According to r²SCAN+U shifted to the HSE06 gap, Li2MnTiO4 (space group I-4m2) has a refractive index at 589 nm (across c) of 2.48 and a refractive index at 589 nm (along c) of 2.55.

At the r2SCAN meta-GGA level, MnNi2InN (space group P4/mmm) shows an interband ε2 (3 eV) of 15 and an interband ε2 (5 eV) of 9.0.

At the r²SCAN+rVV10 level, Tb10B2Br15 (space group P-1) shows a field gradient Vzz (B) of 0.09 ×10²¹ V/m², a field gradient's asymmetry (B) of 0.59, a quadrupole coupling size (B) of 0.085 MHz and a highest NQR line (B) of 0.045 MHz.

According to r2SCAN meta-GGA, V2Mn3C3(113) surface (space group C2/m) has a work function of 4.27 eV.

According to HSE06 hybrid DFT, CdH2SeBr2 (space group Cmc21) has a computed band gap of 3.93 eV.

At the HSE06 hybrid DFT level, Zn_i in glassy SiO2 (site-averaged) (remark: this method missed its lab check; a learned potential made the glass; HSE06 spreads holes too much in silica) shows a vertical level above valence band (charge +2 to +1) of 5.00 eV, a vertical level below conduction band (charge +2 to +1) of 2.49 eV, a vertical level above valence band (charge +1 to +2) of 0.67 eV, a vertical level below conduction band (charge +1 to +2) of 6.83 eV, a vertical level above valence band (charge +1 to 0) of 5.23 eV and a vertical level below conduction band (charge +1 to 0) of 2.26 eV.

According to HLE17, Sc2TiGeO7 (space group Cm) has a mean electron effective mass of 3.86 electron masses.

According to HSE06 hybrid DFT, Fe3CoPd2Ni6 (space group P4mm) (+1.5% biaxial strain in the (110) plane, other dimensions held) has a computed band gap of 0.00 eV.